Computed values

Crystal & Symmetry & Functional & Result \\
\hline
ordered Hg$_{0.75}$Cd$_{0.25}$Se & R3m & PET-OMat-S (machine-learned potential) & unit cell volume (hexagonal axes) 734.2 Å³; number of atoms in the cell 24; volume per atom 30.59 Å³ \\
CuV$_6$O$_{15}$ & Cm & r2SCAN+U & unit cell volume (44 atoms) 528.4 Å³; volume per atom 12.01 Å³ \\
CaPdCuZn & R3m & r2SCAN meta-GGA & unit cell volume (hexagonal axes) 233.9 Å³; number of formula units Z 3 \\
Be$_4$Mg$_2$SeTe$_5$ & Cm & r2SCAN meta-GGA & unit cell volume (24 atoms) 601.6 Å³; volume per atom 25.07 Å³ \\
ZrTiO4 & C2/m & PET-OMat-S (machine-learned potential) & unit cell volume (24 atoms) 327.9 Å³ \\
TcP3 & Pnma & r2SCAN meta-GGA & unit cell volume 246.6 Å³; number of formula units Z 4; volume per atom 15.41 Å³ \\
Ba$_2$Al$_5$ & Cmcm & GGA-PBE & unit cell volume 794.4 Å³; number of atoms in the cell 28 \\
ScAlSe3 & Cmc21 & PET-MAD-S 1.6+D3(BJ) (machine-learned potential) & unit cell volume 470.0 Å³; number of formula units Z 4; volume per atom 23.50 Å³ \\
L10 CoNi & - & r2SCAN meta-GGA & unit cell volume (2 atoms) 21.26 Å³ \\
BaFe9P5 & P63/mmc & GGA-PBE & unit cell volume (Z = 2) 396.6 Å³ \\
Ca$_8$Ga$_8$O$_{19}$ & Cm & r2SCAN meta-GGA & unit cell volume (70 atoms) 863.1 Å³ \\
Rb$_2$PbCdCl$_6$ & P4/mmm & GGA-PBEsol & unit cell volume 315.7 Å³; number of atoms in the cell 10 \\
YPdP & F$\bar{4}$3m & PET-OMAD-S+D3(BJ) (machine-learned potential) & unit cell volume 228.1 Å³; number of formula units Z 4 \\
WNi$_4$Ag$_3$ & I4/mmm & HSEsol & unit cell volume 211.1 Å³; number of atoms in the cell 16; volume per atom 13.19 Å³ \\
Mn5NiCo6 & Cmmm & GGA-PBEsol & unit cell volume 262.5 Å³; number of formula units Z 2 \\
InSb & P4$_2$/mnm & DFT-LDA & unit cell volume 280.5 Å³; number of atoms in the cell 8 \\